DFT results

Formula & Space group & Method & Result \\
\hline
FeNb4Se8 & No. 194 & r²SCAN & electrons per atom (filled shells, Fe 3d) 6.4; band centre from the Fermi level (filled shells, Fe 3d) -3.07 eV; electrons per atom (filled shells, Nb 4d) 4.2; band centre from the Fermi level (filled shells, Nb 4d) -2.67 eV; electrons per atom (filled shells, Se 4p) 4.4; band centre from the Fermi level (filled shells, Se 4p) -3.40 eV \\
GdAg3P2S8 & No. 15 & r²SCAN & electrons per atom (filled shells, S 3p) 4.6; band centre from the valence band top (filled shells, S 3p) -2.91 eV \\
Sc5InGe2 & No. 140 & r²SCAN & electrons per atom (filled shells, Sc 3d) 1.8; band centre from the Fermi level (filled shells, Sc 3d) -1.57 eV; electrons per atom (filled shells, In 5s) 1.3; band centre from the Fermi level (filled shells, In 5s) -5.87 eV; electrons per atom (filled shells, In 5p) 3.0; band centre from the Fermi level (filled shells, In 5p) -1.67 eV \\
La7Mo7O30 & No. 148 & r2SCAN+U & electrons per atom (filled shells, La 5d) 1.0; band centre from the valence band top (filled shells, La 5d) -4.71 eV; electrons per atom (filled shells, La 4f) 0.2; band centre from the valence band top (filled shells, La 4f) -3.60 eV; electrons per atom (filled shells, Mo 4d) 3.4; band centre from the valence band top (filled shells, Mo 4d) -5.73 eV \\
NbVGaC & No. 164 & r²SCAN & electrons per atom (filled shells, Ga 4p) 2.2; band centre from the Fermi level (filled shells, Ga 4p) -3.17 eV; electrons per atom (filled shells, C 2p) 3.2; band centre from the Fermi level (filled shells, C 2p) -4.69 eV \\
Mg2InTaO6 & No. 146 & r²SCAN & electrons per atom (filled shells, O 2p) 5.1; band centre from the valence band top (filled shells, O 2p) -1.94 eV \\
Ca6Au5 & Immm & r²SCAN & electrons per atom (filled shells, Au 5d) 9.9; band centre from the Fermi level (filled shells, Au 5d) -4.80 eV \\
Ce2NiGa10 & No. 139 & r²SCAN & electrons per atom (filled shells, Ga 4s) 1.0; band centre from the Fermi level (filled shells, Ga 4s) -7.07 eV; electrons per atom (filled shells, Ga 4p) 2.1; band centre from the Fermi level (filled shells, Ga 4p) -3.87 eV \\
Sr3CrSbO7 & I4mm & r2SCAN+U & electrons per atom (filled shells, Cr 3d) 4.1; band centre from the valence band top (filled shells, Cr 3d) -2.45 eV; electrons per atom (filled shells, Sb 5s) 0.6; band centre from the valence band top (filled shells, Sb 5s) -10.45 eV; electrons per atom (filled shells, Sb 5p) 1.0; band centre from the valence band top (filled shells, Sb 5p) -7.25 eV \\
Tl2MnUTe4 & No. 10 & r2SCAN+rVV10 & electrons per atom (filled shells, U 5f) 3.0; band centre from the Fermi level (filled shells, U 5f) -1.06 eV; electrons per atom (filled shells, Te 5s) 1.7; band centre from the Fermi level (filled shells, Te 5s) -11.14 eV; electrons per atom (filled shells, Te 5p) 4.4; band centre from the Fermi level (filled shells, Te 5p) -2.66 eV \\
CaPd3Au & No. 74 & r²SCAN & electrons per atom (filled shells, Pd 4d) 9.5; band centre from the Fermi level (filled shells, Pd 4d) -2.48 eV; electrons per atom (filled shells, Au 5d) 9.8; band centre from the Fermi level (filled shells, Au 5d) -4.23 eV \\
La2RhAu3Sn4 & P-4m2 & r²SCAN & electrons per atom (filled shells, La 5d) 2.1; band centre from the Fermi level (filled shells, La 5d) -2.31 eV; electrons per atom (filled shells, La 4f) 0.2; band centre from the Fermi level (filled shells, La 4f) -1.66 eV; electrons per atom (filled shells, Rh 4d) 8.5; band centre from the Fermi level (filled shells, Rh 4d) -2.02 eV \\
Cs2Hg(CO3)2 & No. 12 & r²SCAN & electrons per atom (filled shells, O 2p) 4.8; band centre from the valence band top (filled shells, O 2p) -3.56 eV \\
C9H6OS & No. 7 & r2SCAN+rVV10 & electrons per atom (filled shells, C 2p) 2.8; band centre from the valence band top (filled shells, C 2p) -4.76 eV; electrons per atom (filled shells, H 1s) 0.7; band centre from the valence band top (filled shells, H 1s) -5.61 eV; electrons per atom (filled shells, O 2p) 4.6; band centre from the valence band top (filled shells, O 2p) -3.19 eV \\
C12H14ClN3 & No. 2 & r2SCAN+rVV10 & electrons per atom (filled shells, C 2p) 2.8; band centre from the valence band top (filled shells, C 2p) -5.91 eV; electrons per atom (filled shells, H 1s) 0.7; band centre from the valence band top (filled shells, H 1s) -6.35 eV; electrons per atom (filled shells, N 2p) 3.2; band centre from the valence band top (filled shells, N 2p) -4.85 eV \\
Ru2Rh3 & No. 12 & r²SCAN & electrons per atom (filled shells, Ru 4d) 7.1; band centre from the Fermi level (filled shells, Ru 4d) -3.10 eV; electrons per atom (filled shells, Rh 4d) 8.1; band centre from the Fermi level (filled shells, Rh 4d) -3.28 eV \\
BaNi2As4 & Immm & r²SCAN & electrons per atom (filled shells, As 4p) 3.7; band centre from the Fermi level (filled shells, As 4p) -4.02 eV \\
AuSb2H4F16 & No. 2 & r2SCAN+rVV10 & electrons per atom (filled shells, H 1s) 0.3; band centre from the valence band top (filled shells, H 1s) -7.75 eV; electrons per atom (filled shells, F 2p) 5.6; band centre from the valence band top (filled shells, F 2p) -3.45 eV \\
Li4MnNbW2O12 & No. 1 & r2SCAN+U & electrons per atom (filled shells, O 2p) 5.0; band centre from the valence band top (filled shells, O 2p) -3.32 eV \\
Ti2Ir2BiAs & No. 6 & r²SCAN & electrons per atom (filled shells, Bi 6p) 3.6; band centre from the valence band top (filled shells, Bi 6p) -3.70 eV; electrons per atom (filled shells, As 4s) 1.6; band centre from the valence band top (filled shells, As 4s) -11.85 eV; electrons per atom (filled shells, As 4p) 3.7; band centre from the valence band top (filled shells, As 4p) -4.13 eV \\
Ba2SrMgIn2 & No. 26 & r²SCAN & electrons per atom (filled shells, Ba 5p) 6.0; band centre from the Fermi level (filled shells, Ba 5p) -14.28 eV; electrons per atom (filled shells, In 5s) 1.7; band centre from the Fermi level (filled shells, In 5s) -5.11 eV; electrons per atom (filled shells, In 5p) 3.4; band centre from the Fermi level (filled shells, In 5p) -0.96 eV \\
SrBi2PtO6 & No. 146 & r²SCAN & electrons per atom (filled shells, Bi 6s) 1.8; band centre from the valence band top (filled shells, Bi 6s) -9.34 eV; electrons per atom (filled shells, Bi 6p) 1.4; band centre from the valence band top (filled shells, Bi 6p) -4.00 eV; electrons per atom (filled shells, Pt 5d) 7.6; band centre from the valence band top (filled shells, Pt 5d) -3.76 eV \\
Ag3ZnGa & No. 12 & r²SCAN & electrons per atom (filled shells, Ga 4p) 2.5; band centre from the Fermi level (filled shells, Ga 4p) -3.41 eV \\
LaCo5Zn7 & No. 44 & r²SCAN & electrons per atom (filled shells, Zn 3d) 10; band centre from the Fermi level (filled shells, Zn 3d) -7.51 eV \\
Ni2MnIn & I4/mmm & r²SCAN & electrons per atom (filled shells, In 5p) 2.8; band centre from the Fermi level (filled shells, In 5p) -3.75 eV \\
Tb5Mg24 & I-43m & r²SCAN & electrons per atom (filled shells, Tb 5d) 2.8; band centre from the Fermi level (filled shells, Tb 5d) -1.25 eV \\
CePrH2Cl4 & No. 187 & r2SCAN+rVV10 & electrons per atom (filled shells, Cl 3p) 5.4; band centre from the valence band top (filled shells, Cl 3p) -4.33 eV \\
K2PdVSe4 & Fddd & r2SCAN+rVV10 & electrons per atom (filled shells, K 3p) 6.0; band centre from the Fermi level (filled shells, K 3p) -14.06 eV; electrons per atom (filled shells, Pd 4d) 9.1; band centre from the Fermi level (filled shells, Pd 4d) -2.77 eV; electrons per atom (filled shells, V 3d) 3.8; band centre from the Fermi level (filled shells, V 3d) -2.34 eV \\
AgPtScO4 & No. 74 & r²SCAN & electrons per atom (filled shells, Ag 4d) 9.8; band centre from the valence band top (filled shells, Ag 4d) -1.88 eV; electrons per atom (filled shells, Pt 5d) 7.7; band centre from the valence band top (filled shells, Pt 5d) -4.00 eV; electrons per atom (filled shells, Sc 3d) 1.1; band centre from the valence band top (filled shells, Sc 3d) -3.97 eV \\
MgMnV4O12 & No. 1 & r2SCAN+U & electrons per atom (filled shells, Mn 3d) 4.9; band centre from the valence band top (filled shells, Mn 3d) -4.08 eV; electrons per atom (filled shells, V 3d) 2.9; band centre from the valence band top (filled shells, V 3d) -4.52 eV; electrons per atom (filled shells, O 2p) 4.8; band centre from the valence band top (filled shells, O 2p) -3.89 eV \\
Na3(NO3)(SO4)·H2O & P21/m & r2SCAN+rVV10 & electrons per atom (filled shells, O 2p) 4.8; band centre from the valence band top (filled shells, O 2p) -2.79 eV \\
BaIn2Al2 & No. 129 & r²SCAN & electrons per atom (filled shells, Ba 5p) 5.9; band centre from the Fermi level (filled shells, Ba 5p) -14.01 eV; electrons per atom (filled shells, In 5s) 1.1; band centre from the Fermi level (filled shells, In 5s) -5.99 eV; electrons per atom (filled shells, In 5p) 2.4; band centre from the Fermi level (filled shells, In 5p) -2.93 eV \\